Simulation summary

| Formula | Symmetry | System | Theory | Result |
|---|---|---|---|---|
| UCo2Pt2Sn | Imm2 | (1,1) superlattice | PET-OMat-S (machine-learned potential) | energy of formation -0.3 eV/atom |
| CaGeCl4 | C2/m | - | r2SCAN+rVV10 | hole mass (harmonic mean over directions) 1.169 m_e |
| ZrNiGe2(1 0 3) surface | P4/nmm | - | r2SCAN meta-GGA | surface energy 1.6 J/m2 |
| NaBr·2H2O | P2_1/c | - | r2SCAN+rVV10 | highest phonon frequency 3687 cm-1; highest longitudinal phonon frequency at gamma 3687 cm-1; mean phonon frequency 940 cm-1; Debye temperature of the mean phonon frequency 1803 K; widest phonon gap 1838 cm-1; zero point energy 174.8 meV/atom |
| PdTeO4 | C2/c | - | r2SCAN meta-GGA | volume 16 Å³/atom |
| Cu4O(PO4)2 | P-1 | - | r2SCAN meta-GGA | log moment slope with log volume 0.04; hydrostatic bulk modulus 70.4 GPa |
| BiMoO4 | Pnc2 | - | r2SCAN+U | electrons per atom (filled shells, O 2p) 4.9; band centre from the valence band top (filled shells, O 2p) -4.26 eV |
| YPdZn4 | R3m | - | SevenNet-l3i5 (machine-learned potential) | lowest optical phonon at the zone centre (negative if imaginary) 68.50 cm⁻¹ |